First-principles data

At the DFT-r2SCAN level, Nb3Ta2Cs5O10F10 in No. 8 shows a hydrostatic piezoelectric coefficient dh of 16.2 pC/N, a largest shear piezoelectric strain constant of 100.6 pC/N and a max. thickness-shear k² of 50.0 %.

According to DFT-r2SCAN, Ga5Nd3SiO14 in No. 143 has a hydrostatic piezoelectric coefficient dh of 23.1 pC/N, an algebraically smallest principal piezoelectric strain constant under a polar-axis field of 6.5 pC/N, a largest shear piezoelectric strain constant of 13.1 pC/N and a max. thickness-shear k² of 3.99 %.